Computed values

Task: estimate the revTPSS result for B<sub>2</sub>Al<sub>3</sub>P<sub>2</sub>As<sub>3</sub> [No. 44].
Answer: harmonic average of the effective mass of holes over crystal directions 0.285 mₑ

Q: What does GGA-PBEsol give for vacancy-ordered double perovskite Cs<sub>2</sub>SnCl<sub>6</sub> [No. 225] (under 4.5 GPa) (remark: doubtful)?
A: The harmonic average of the effective mass of holes over crystal directions is 1.079 mₑ.

Q: What does LDA give for La<sub>3</sub>NbO<sub>7</sub> [No. 63] (+2.4% axial strain in the [100] direction)?
A: The harmonic average of the effective mass of holes over crystal directions is 1.926 mₑ, the energy relative to the unstrained structure is 4.450 meV/atom and the uniaxial tensile stress (negative in compression) is 4.389 GPa.

Task: estimate the GGA-PBE result for ordered LiAl<sub>0.75</sub>Ga<sub>0.25</sub>O<sub>2</sub> [No. 5] (remark: doubtful).
Answer: harmonic average of the effective mass of holes over crystal directions 2.422 mₑ

Task: estimate the LDA result for ordered Mg<sub>0.5</sub>Zn<sub>0.5</sub>O [No. 26] (-1.6% axial strain in the [100] direction) (remark: doubtful).
Answer: harmonic average of the effective mass of holes over crystal directions 0.998 mₑ

Q: What does LDA give for Cs4WTeO6 [P3] (+2.25% shear strain between [1-100] and [11-20]) (remark: doubtful)?
A: The harmonic average of the effective mass of holes over crystal directions is 1.268 mₑ.

Task: estimate the r²SCAN result for cubic AlAs (uniaxially strained by +1% along [001], zero transverse strain).
Answer: harmonic average of the effective mass of holes over crystal directions 0.264 mₑ, energy relative to the unstrained structure 0.794 meV/atom and uniaxial tensile stress (negative in compression) 1.168 GPa

Q: What does mBJ give for In<sub>3</sub>BN<sub>4</sub> [No. 8]?
A: The harmonic average of the effective mass of holes over crystal directions is 0.354 mₑ.

Q: What does GGA-PBE give for MgZnAl4O8 [F-43m] (remark: doubtful)?
A: The harmonic average of the effective mass of holes over crystal directions is 1.081 mₑ.

Task: estimate the r2SCAN+D3(BJ) result for WSeS [P-3m1] (2 + 2 superlattice).
Answer: harmonic average of the effective mass of holes over crystal directions 0.753 mₑ and highest zone-center phonon frequency of the computed cell 427.4 cm^-1

Task: estimate the r²SCAN result for Pb<sub>4</sub>GeSe<sub>3</sub>Te<sub>2</sub> [No. 8].
Answer: harmonic average of the effective mass of holes over crystal directions 0.229 mₑ

Q: What does GGA-PBE give for Sr<sub>2</sub>TiSnO<sub>6</sub> [No. 99]?
A: The harmonic average of the effective mass of holes over crystal directions is 1.108 mₑ.

Q: What does GGA-PBE give for Ge<sub>3</sub>Sc<sub>2</sub>Se<sub>3</sub>Te<sub>3</sub> [No. 12] (+0.8% axial strain in the [001] direction) (remark: doubtful: the gap is so narrow that the bands may be inverted)?
A: The harmonic average of the effective mass of holes over crystal directions is 0.349 mₑ.

Task: estimate the TASK result for Hg<sub>2</sub>CdSTe<sub>2</sub> [No. 44].
Answer: harmonic average of the effective mass of holes over crystal directions 0.126 mₑ

Task: estimate the GGA-PBE result for InAl2BN4 [Pm].
Answer: harmonic average of the effective mass of holes over crystal directions 0.729 mₑ

Task: estimate the WC result for BN [No. 216] (+2.4% axial strain in the [110] direction).
Answer: harmonic average of the effective mass of holes over crystal directions 0.552 mₑ